PBEsol predicts that Y$_{2}$O$_{3}$ (#12) has a unit cell volume (Z = 2) of 132.5 Å³.